First-principles data

We ran DFT (r2SCAN) on Zr3NiRhIrAl3 (#174) and found that its mean Zr Bader volume is 13.7 Å³, its mean Ni Bader volume is 24.8 Å³, its mean Rh Bader volume is 25.7 Å³, its mean Ir Bader volume is 28.7 Å³ and its mean Al Bader volume is 10.2 Å³. When rock-salt ZrN (sheared by +1.5% between the [001] and [110] axes) is calculated with DFT (PBEsol), the mean density of states in a window of roughly ±0.2 eV centred on E_F is 0.324 states/eV per atom, the mean carrier speed at the Fermi energy is 10.32 10⁵ m/s, the E(ε) − E(0) is 0.833 meV/atom and the shearing stress is 1.627 GPa. We ran r²SCAN+rVV10 on ordered SnSe0.5Te0.5 (#31) (with the lattice vectors of Ge2SeTe) and found that its mean density of states in a window of roughly ±0.2 eV centred on E_F is 0.057 states/eV per atom. When Cs2RbUBr8 (#10) is calculated with r²SCAN+rVV10, the b-axis electron effective mass is 19 m_e, the effective electron mass at 2° to the ab-plane normal is 20 m_e and the m_e* at 2° from a is 25 m_e. When Nb at the Ti position (NbTi) (site 2 of 3) in Ti3TaAl2C2 (#156) (1 out of 12) is calculated with DFT (r2SCAN), the unit-cell parameter a is 3.058 Å, the unit-cell parameter c is 13.79 Å, the average distance from the dopant site to its 3 nearest neighbors is 2.145 Å and the volume change per atom is 0.274 %. We ran r²SCAN+D3(BJ) on a freestanding sheet of NbSnSe4 (#12) (2L) (remark: doubtful: the cells may differ in a second way, such as a distortion that only some of them made, so their differences needn't come from the stated change) and found that its cleavage energy E_cl is 0.35 J m⁻². We ran DFT (r2SCAN) on Ba3HfTi2O9 (P-3m1) and found that its basal-plane hole effective mass is 2.0 m_e and its hole mass parallel to the c-axis is 2.1 m_e. When the (111) surface of Heusler Ni2MnSb (#225) (terminated by Ni over Sb) is calculated with DFT (r2SCAN), the electron work function is 4.16 eV. When ordered KHg0.5Cd0.5Br3 (#146) is calculated with r²SCAN+rVV10, the formation energy relative to the convex hull is 52 meV/atom, the cohesive energy is 2.52 eV atom⁻¹, the crystallographic density D_x is 4.58 g/cm3 and the heat of formation with spin-orbit effects included is -1.233 eV atom⁻¹. When RbVO3 (#57) (at 300 kelvin) is calculated with DFT (r2SCAN), the upper cut-off frequency enclosing 90% of the integrated spectral thermal conductivity κ(ω) for 100 nm grains is 793 cm⁻¹. When a missing Mg atom (VMg) in Mg2HgTe3 (#9) (on the 4a site, fractional coordinates 0.0, 0.25, 0.5) is calculated with hybrid DFT (HSE06) (remark: further charges may be stable), the trap level E_t − E_v (2+/0) is 0.62 eV, the trap depth E_c − E_t (2+/0) is 1.46 eV, the trap level E_t − E_v (0/2-) is 0.75 eV and the trap depth E_c − E_t (0/2-) is 1.32 eV. We ran DFT (r2SCAN) on Ga5P3Te2S (#25) and found that its minimum gallium–sulfur bond distance d_min is 2.25 Å, its minimum gallium–phosphorus bond distance d_min is 2.34 Å and its minimum gallium–tellurium bond distance d_min is 2.61 Å. We ran r²SCAN+U on Li2FeSiO4 (#31) (at 600 kelvin) and found that its phononic part of the thermal conductivity for heat flow along the crystallographic a axis is 6.3 W/m-K, its lattice thermal conductivity κ_l in the b direction is 3.4 W/m-K and its κ_ph ∥ c is 4.1 W/m-K. We ran r²SCAN+rVV10 shifted to the HSE06 gap on C10H2F4O2S (P-1) and found that its static index of refraction (electronic only) is 1.80, its electronic dielectric constant is 3.23, its RI at 589 nm is 1.85, its birefringence Δn at long wavelengths is 0.534, its Δn at 589 nm is 0.598 and its Abbe number is 22. When BaCuMnS3 (#11) is calculated with DFT (PBEsol), the theoretical band gap is 0.00 eV. We ran r²SCAN with HSE06 band edges on H at an interstitial site (H_i) in KBi4F13 (#82) (in the growth regime where the defect forms most readily) and found that its midgap formation energy is 0.59 eV.